Computed values

Cu3EuMn4O12 (Im-3)
functional: r2SCAN+U
distance to the convex hull: 0.0 meV atom⁻¹
total DOS at the Fermi energy: 0.35 per eV per atom
γ_band: 16.4 mJ/(mol K²)
crystallographic density D_x: 6.52 g/cm³

amorphous B2O3/Li2O-doped SiO2 (15.1 mol% B2O3 and 5.4 mol% Li2O)
functional: r2SCAN+rVV10
remark: a learned potential made the glass; the cells have voids
phonon contribution to the entropy at 300 K: 1.71 k_B per atom
zero-point energy (ZPE): 109 meV atom⁻¹

MnSe4Zr2 (C2/m)
functional: r2SCAN, harmonic, at constant volume
harmonic heat capacity C_V at 298 K (r2SCAN): 166.6 J/(mol K)

B2InMn2Rh5 (P4/mbm)
functional: DFT-r2SCAN
distance to the convex hull: 0.0 meV atom⁻¹
crystal binding energy relative to isolated atoms: 5.35 eV per atom
total DOS at the Fermi energy: 0.30 per eV per atom
γ_band: 7.1 mJ/(mol K²)
crystallographic density D_x: 9.52 g/cm³